[r2SCAN+rVV10] AgZn2AlSe4 in I-42m: shallow-donor binding energy in the hydrogenic effective-mass approximation = 24.8 meV, orbit radius of a donor electron in the hydrogenic model = 32.0 Å, static dielectric constant for point-charge screening = 9.0